crystal	space group	system	method	result
cubic Y2Ni2O7	Fd-3m	600 K	r²SCAN+U	cubic forces at classical thermal displacements percent of harmonic 18; four phonon percent of heat carrying phonons scattering 16; tunnelling percent of conductivity 15
orthorhombic Sm(OH)2Cl	Pnma	300 K	r2SCAN meta-GGA	cubic forces at classical thermal displacements percent of harmonic 18
triclinic ordered Hf0.875Zr0.125O2	P1	600 K	r2SCAN meta-GGA	cubic forces at classical thermal displacements percent of harmonic 17; four phonon percent of heat carrying phonons scattering 5; tunnelling percent of conductivity 19
monoclinic La2Ni2O5	C2/c	300 K	r²SCAN+U	cubic forces at classical thermal displacements percent of harmonic 16; four phonon percent of heat carrying phonons scattering 9; tunnelling percent of conductivity 17
cubic BaY2O4	Fd-3m	300 K	r2SCAN meta-GGA	cubic forces at classical thermal displacements percent of harmonic 15; four phonon percent of heat carrying phonons scattering 3; tunnelling percent of conductivity 6
chalcopyrite CuAlTe2	-	600 K	r²SCAN+rVV10	cubic forces at classical thermal displacements percent of harmonic 29; four phonon percent of heat carrying phonons scattering 28; tunnelling percent of conductivity 3
NaLuSiO4	Pnma	at 600 K	r2SCAN meta-GGA	cubic forces at classical thermal displacements percent of harmonic 20; four phonon percent of heat carrying phonons scattering 9; tunnelling percent of conductivity 13
Cu6TaNbS8	P-4m2	at 300 K	r2SCAN meta-GGA	cubic forces at classical thermal displacements percent of harmonic 18; four phonon percent of heat carrying phonons scattering 10; tunnelling percent of conductivity 3
sodalite-type Sr4Al6O12S	-	300 K	r2SCAN meta-GGA	cubic forces at classical thermal displacements percent of harmonic 15; four phonon percent of heat carrying phonons scattering 21; tunnelling percent of conductivity 29
orthorhombic MnSbO4	Cmmm	300 K	r²SCAN+U	cubic forces at classical thermal displacements percent of harmonic 13; four phonon percent of heat carrying phonons scattering 6; tunnelling percent of conductivity 1
triclinic CdGe2O5	P-1	600 K	r2SCAN meta-GGA	cubic forces at classical thermal displacements percent of harmonic 19; four phonon percent of heat carrying phonons scattering 21; tunnelling percent of conductivity 32
rhombohedral CuNi2IrO6	R3	300 K	r²SCAN+U	cubic forces at classical thermal displacements percent of harmonic 16; four phonon percent of heat carrying phonons scattering 5; tunnelling percent of conductivity 2
rhombohedral Zn2GaV3O8	R-3	600 K	r²SCAN+U	cubic forces at classical thermal displacements percent of harmonic 22; four phonon percent of heat carrying phonons scattering 8; tunnelling percent of conductivity 5
monoclinic LiScP2O7	P21	300 K	r2SCAN meta-GGA	cubic forces at classical thermal displacements percent of harmonic 13; four phonon percent of heat carrying phonons scattering 21; tunnelling percent of conductivity 11
tetragonal KBS2O8	P4/ncc	300 K	r2SCAN meta-GGA	cubic forces at classical thermal displacements percent of harmonic 12; four phonon percent of heat carrying phonons scattering 15; tunnelling percent of conductivity 13
Hf(P2S6)2	I41/a	at 300 K	r2SCAN meta-GGA	cubic forces at classical thermal displacements percent of harmonic 16; four phonon percent of heat carrying phonons scattering 30; tunnelling percent of conductivity 34
Sr3Fe2O4Cl2	I4/mmm	at 300 K	r²SCAN+U	cubic forces at classical thermal displacements percent of harmonic 17; four phonon percent of heat carrying phonons scattering 9; tunnelling percent of conductivity 9
CsPrHgSe3	Cmcm	at 300 K	r²SCAN+rVV10	cubic forces at classical thermal displacements percent of harmonic 23; four phonon percent of heat carrying phonons scattering 16; tunnelling percent of conductivity 10
orthorhombic La2CuAlS5	Cmc21	600 K	r2SCAN meta-GGA	cubic forces at classical thermal displacements percent of harmonic 26; four phonon percent of heat carrying phonons scattering 18; tunnelling percent of conductivity 28
cubic Ba4TiP4	P-43n	600 K	r²SCAN+rVV10	cubic forces at classical thermal displacements percent of harmonic 26; four phonon percent of heat carrying phonons scattering 11; tunnelling percent of conductivity 26
orthorhombic TmCuB5O10	Ibam	600 K	r2SCAN meta-GGA	cubic forces at classical thermal displacements percent of harmonic 18; four phonon percent of heat carrying phonons scattering 19; tunnelling percent of conductivity 31
LiVO(PO4)	Pnma	at 600 K	r²SCAN+U	cubic forces at classical thermal displacements percent of harmonic 20; four phonon percent of heat carrying phonons scattering 20; tunnelling percent of conductivity 38
trigonal RuIrF6	P312	600 K	r2SCAN meta-GGA	cubic forces at classical thermal displacements percent of harmonic 24; four phonon percent of heat carrying phonons scattering 21; tunnelling percent of conductivity 9
tetragonal CdZnSi2P4	I-4	300 K	r2SCAN meta-GGA	cubic forces at classical thermal displacements percent of harmonic 16; four phonon percent of heat carrying phonons scattering 7; tunnelling percent of conductivity 1
hexagonal Sr3Co(CN)3	P63/m	300 K	r2SCAN meta-GGA	cubic forces at classical thermal displacements percent of harmonic 17
monoclinic Ca2Si9B36C	Cm	600 K	r2SCAN meta-GGA	cubic forces at classical thermal displacements percent of harmonic 20; four phonon percent of heat carrying phonons scattering 3; tunnelling percent of conductivity 5
hexagonal SrF2	P-62m	300 K	r2SCAN meta-GGA	cubic forces at classical thermal displacements percent of harmonic 19; four phonon percent of heat carrying phonons scattering 14; tunnelling percent of conductivity 20
Zn2CrN3	Cmc21	at 300 K	r2SCAN meta-GGA	cubic forces at classical thermal displacements percent of harmonic 18; four phonon percent of heat carrying phonons scattering 7; tunnelling percent of conductivity 1
infinite-layer SrFeO2	-	300 K	r²SCAN+U	cubic forces at classical thermal displacements percent of harmonic 17; four phonon percent of heat carrying phonons scattering 8; tunnelling percent of conductivity 4
AgH3C5O3S	P-1	at 300 K	r2SCAN meta-GGA	cubic forces at classical thermal displacements percent of harmonic 13
monoclinic Mg2HfO4	C2/m	300 K	r2SCAN meta-GGA	cubic forces at classical thermal displacements percent of harmonic 15; four phonon percent of heat carrying phonons scattering 9; tunnelling percent of conductivity 2
orthorhombic ordered Ga0.5Al0.5N	Pmc21	300 K	r2SCAN meta-GGA	cubic forces at classical thermal displacements percent of harmonic 13; four phonon percent of heat carrying phonons scattering 2; tunnelling percent of conductivity 0.00